First-principles data

compound; symmetry; theory; result
Co3Fe; Pm-3m; WC; net magnetic moment per formula unit 7.38 μB
rhombohedral Pt4Fe; R-3m, No. 166; r2SCAN meta-GGA; magnetic moment 4.03 μB/formula unit
cubic PdAsS; P213, No. 198; r2SCAN meta-GGA; magnetic moment 0.00 μB per formula unit
orthorhombic MgNa2Te2; Ibam, No. 72; r2SCAN+rVV10; net magnetic moment per formula unit 0.00 μB